DFT results

Crystal & Symmetry & System & Functional & Remark & Result & measured \\
\hline
trigonal Sr3CeFe2O9 & P-3m1, trigonal & - & r2SCAN+U & - & E above hull 83 meV/atom; density of states at the Fermi level 0.07 per eV per atom; bare Sommerfeld coefficient 2.4 mJ/(mol K²); theoretical density 5.56 g/cm^3 & - \\
Ca$_{2}$Mn$_{2}$As$_{2}$N & I4/mmm & - & r2SCAN & - & E above hull 0.0 meV/atom; cohesive energy 4.05 eV per atom; density of states at the Fermi level 0.22 per eV per atom; bare Sommerfeld coefficient 3.64 mJ/(mol K²); theoretical density 4.61 g/cm^3 & - \\
RbAgCrBr$_{6}$ & P312 & - & r2SCAN+U+rVV10 & - & E above hull 96 meV/atom; density of states at the Fermi level 0.90 per eV per atom; bare Sommerfeld coefficient 18.99 mJ/(mol K²); theoretical density 4.04 g/cm^3 & - \\
Y$_{2}$Ni$_{3}$Si$_{5}$ & Ibam & - & r2SCAN, harmonic, at constant volume & - & C$_{V}$(298 K) from r2SCAN harmonic phonons 219 J/(mol K) & - \\
CoPt5 & P4/mmm & - & PBEsol+DMFT & - & electronic specific heat coefficient 64.56 mJ/(mol K²) & - \\
(1 0 0)-oriented RuZn$_{3}$ surface & I4/mmm & t$_{film}$ = 3.7 Å & PBEsol+DMFT & - & electronic specific heat coefficient 11.104 mJ/(mol K²) & - \\
PbO & Pmn21 & - & r2SCAN+rVV10 & - & vibrational contribution to the entropy at 50 K 13.2 J/(mol K); vibrational contribution to the entropy at 100 K 28.8 J/(mol K); vibrational contribution to the entropy at 200 K 52.6 J/(mol K); vibrational contribution to the entropy at 298 K 69.6 J/(mol K); vibrational contribution to the entropy at 600 K 102.4 J/(mol K); vibrational contribution to the entropy at 1000 K 127.4 J/(mol K) & PbO (litharge (red), P4/nmm): standard entropy 66.5 J/(mol K) (298.15 K) \\
WIrPt & Imm2 & - & r2SCAN & - & E above hull 62 meV/atom; cohesive energy 7.22 eV per atom; density of states at the Fermi level 0.52 per eV per atom; bare Sommerfeld coefficient 3.69 mJ/(mol K²); theoretical density 21.15 g/cm^3; SOC-corrected formation energy -0.275 eV per atom & - \\
Tl$_{2}$AgCu$_{2}$F$_{7}$ & I4/mmm & - & r2SCAN & - & E above hull 43 meV/atom; cohesive energy 3.49 eV per atom; density of states at the Fermi level 0.14 per eV per atom; bare Sommerfeld coefficient 4.1 mJ/(mol K²); theoretical density 7.25 g/cm^3; SOC-corrected formation energy -1.711 eV per atom & - \\
La$_{3}$YMg$_{4}$ & P4/mmm & - & r2SCAN & - & E above hull 4 meV/atom; cohesive energy 2.96 eV per atom; density of states at the Fermi level 0.85 per eV per atom; bare Sommerfeld coefficient 16.08 mJ/(mol K²); theoretical density 4.10 g/cm^3 & - \\
Y$_{3}$Ru$_{2}$Ga$_{4}$ & C2/m & - & r2SCAN & - & E above hull 55 meV/atom; cohesive energy 4.66 eV per atom; density of states at the Fermi level 0.44 per eV per atom; bare Sommerfeld coefficient 9.27 mJ/(mol K²); theoretical density 6.93 g/cm^3 & - \\
Ca$_{6}$PdPt$_{2}$ & Immm & - & r2SCAN & - & E above hull 39 meV/atom; cohesive energy 3.80 eV per atom; density of states at the Fermi level 0.26 per eV per atom; bare Sommerfeld coefficient 5.49 mJ/(mol K²); theoretical density 4.82 g/cm^3; SOC-corrected formation energy -0.673 eV per atom & - \\
zinc-blende BeSe & F-43m & - & r2SCAN & - & V(300 K) 17.41 Å³/atom; crystal density (300 K) 4.20 g/cm^3; static bulk modulus 80 GPa; K(T = 0 K) 78 GPa; K(T = 300 K) 77 GPa; constant-pressure heat capacity at 300 K 40.0 J/(mol K) & density 4.315 g/cm³ (sphalerite), bulk modulus 92.2 GPa \\
MgMo$_{2}$Si$_{2}$ & P4/mbm & - & PBEsol+DMFT & - & electronic specific heat coefficient 2.430 mJ/(mol K²) & - \\
Cu2TaSe4 & P-42m & - & r2SCAN+rVV10 & - & E above hull 89 meV/atom; cohesive energy 4.40 eV per atom; density of states at the Fermi level 0.60 per eV per atom; bare Sommerfeld coefficient 9.87 mJ/(mol K²); theoretical density 6.15 g/cm^3; SOC-corrected formation energy -0.488 eV per atom & - \\
Ti$_{4}$MnAl$_{3}$ & P4/mmm & - & r2SCAN & - & E above hull 72 meV/atom; cohesive energy 4.43 eV per atom; density of states at the Fermi level 0.76 per eV per atom; bare Sommerfeld coefficient 14.40 mJ/(mol K²); theoretical density 4.42 g/cm^3 & - \\
KCuO$_{2}$ & Cmcm & - & r2SCAN & - & isochoric heat capacity C$_{V}$ at T = 50 K 18.8 J/(mol K); isochoric heat capacity C$_{V}$ at T = 100 K 41.6 J/(mol K); isochoric heat capacity C$_{V}$ at T = 200 K 65.6 J/(mol K); isochoric heat capacity C$_{V}$ at T = 298 K 78.8 J/(mol K); isochoric heat capacity C$_{V}$ at T = 600 K 93.2 J/(mol K); isochoric heat capacity C$_{V}$ at T = 1000 K 97.2 J/(mol K) & - \\
beta-MoB & Cmcm & - & PBEsol+DMFT & - & electronic specific heat coefficient 2.306 mJ/(mol K²) & MoB (phase not stated): Sommerfeld coefficient 2.32 mJ/(mol K²) \\
Sc$_{3}$InO & Pm$\bar{3}$m & - & PBEsol & - & lowest q = 0 optical phonon frequency ν$_{opt}$ (minus sign if imaginary) 152.4 cm-1; mean linear thermal expansivity at 300 K 10.88 10⁻⁶/K; Gruneisen gamma at 300 K 1.596; C$_{p}$(300 K) 114.90 J/(mol K); entropy S at T = 298.15 K 135.90 J/(mol K) & - \\
Pt$_{2}$CuIn & I4/mmm & - & r2SCAN & - & E above hull 0.0 meV/atom; cohesive energy 4.85 eV per atom; density of states at the Fermi level 0.27 per eV per atom; bare Sommerfeld coefficient 2.52 mJ/(mol K²); theoretical density 15.31 g/cm^3; SOC-corrected formation energy -0.408 eV per atom & - \\
Ru$_{2}$ZnAl$_{3}$ & P4/mmm & - & PBEsol+DMFT & - & electronic specific heat coefficient 3.708 mJ/(mol K²) & - \\
LaAuGe2 & Cmcm & - & r2SCAN & - & E above hull 35 meV/atom; cohesive energy 4.48 eV per atom; density of states at the Fermi level 0.30 per eV per atom; bare Sommerfeld coefficient 2.80 mJ/(mol K²); theoretical density 8.96 g/cm^3; SOC-corrected formation energy -0.716 eV per atom & - \\
TiNbAuGa & Pmmm & - & r2SCAN & - & E above hull 84 meV/atom; cohesive energy 4.74 eV per atom; density of states at the Fermi level 0.53 per eV per atom; bare Sommerfeld coefficient 5.04 mJ/(mol K²); theoretical density 10.26 g/cm^3; SOC-corrected formation energy -0.419 eV per atom & - \\
amorphous La60Ti35Si5 oxide & - & - & r2SCAN+rVV10 & a learned potential made the glass & vibrational entropy at 300 K 2.68 k_B per atom; zero-point energy (ZPE) 62.4 meV/atom & - \\